DFT results

crystal; space group; functional; result
Y₂ZnFe₃; R3̄m, #166; PBEsol; unit-cell volume (hexagonal axes, 18 atoms) 282.6 Å³
AuInBi; P6₃mc, #186; PBEsol; "unit-cell volume (6 atoms) 156.1 Å³; volume per atom 26.02 Å³"
ordered TlSbTe₀.₂₅S₁.₇₅; R3m, #160; vdW-DF-cx; "unit-cell volume (hexagonal axes, 48 atoms) 1276 Å³; volume per atom 26.58 Å³"
Zr₂FeSi₃; P6₃/mmc, #194; r2SCAN; unit-cell volume (12 atoms) 174.0 Å³
LiC; I4₁/acd, #142; PBEsol; "unit-cell volume 367.7 Å³; number of atoms in the cell 32"
HfZr3O8; P-42m; PBE; unit-cell volume (12 atoms) 137.6 Å³
cubic perovskite AlBiO₃; -; LDA; unit-cell volume (Z = 1) 52.05 Å³
RbAl(SO₄)₂ (rubidium aluminium sulfate); P3̄, #147; r2SCAN; "unit-cell volume (12 atoms) 162.7 Å³; volume per atom 13.56 Å³"
ZrTiZnGa; I4̄m2, #119; LDA; "unit-cell volume 127.2 Å³; number of atoms in the cell 8"
SrGaSnH; P3m1; r2SCAN; unit-cell volume (4 atoms) 88.51 Å³
Sn₇C; P4̄3m, #215; r2SCAN; "unit-cell volume 237.9 Å³; number of formula units Z 1"
Lu₂ScNbO₇; Cmcm, #63; r2SCAN; unit-cell volume (44 atoms) 539.3 Å³